Within DFT (PBEsol), Cd3Zn3S5Se [P3m1] is found to have a unit cell volume (12 atoms) of 269.6 Å³ and a volume per atom of 22.47 Å³. LiPa3O8 [P-62c] was studied in DFT (r2SCAN), where its unit cell volume equals 356.9 Å³ and its number of formula units Z equals 2. wurtzite CdSe [P63mc] was studied in MS-B86bl, where its unit cell volume (Z = 2) equals 118.1 Å³ and its volume per atom equals 29.52 Å³. TiMoC [Cm] was studied in LAK, where its unit cell volume equals 232.2 Å³ and its number of atoms in the cell equals 18. Within r²SCAN+rVV10, Ra3NBr3 [C2/m] is found to have a unit cell volume (Z = 4) of 1064 Å³ and a volume per atom of 38.01 Å³. Within DFT (PBEsol), BaLaPd2Ga2 [P-3m1] is found to have a unit cell volume of 143.1 Å³ and a number of atoms in the cell of 6. Pd5In [P2/m] was studied in HSEsol, where its unit cell volume (Z = 1) equals 90.61 Å³. MgSnPb3Se5 [Cm] was studied in DFT (r2SCAN), where its unit cell volume (20 atoms) equals 548.8 Å³. Within DFT (r2SCAN), ScPtCu [Pmma] is found to have a unit cell volume of 197.9 Å³ and a number of atoms in the cell of 12. LaNi5In [P63/mmc] was studied in DFT (r2SCAN), where its unit cell volume (Z = 4) equals 415.2 Å³ and its volume per atom equals 14.83 Å³. Within r²SCANh, InAl2As3 [P-4m2] is found to have a unit cell volume (Z = 2) of 293.6 Å³. Within r²SCAN-L, Tl2Hg3Se4 [C2/c] is found to have a unit cell volume of 1073 Å³, a number of formula units Z of 4 and a volume per atom of 29.81 Å³. Within DFT (r2SCAN), BaAg2GaSn [P4/nmm] is found to have a unit cell volume (10 atoms) of 251.6 Å³. Sc2O2Te [I4/mmm] was studied in MACE-MPA-0 (machine-learned potential), where its unit cell volume equals 163.2 Å³, its number of atoms in the cell equals 10 and its volume per atom equals 16.32 Å³. Within DFT (PBEsol), Ca3Ga [Fm-3m] is found to have a unit cell volume of 465.1 Å³ and a number of atoms in the cell of 16. Within DFT (r2SCAN), GaB2NSb2 [P3m1] is found to have a unit cell volume of 97.83 Å³, a number of formula units Z of 1 and a volume per atom of 16.31 Å³.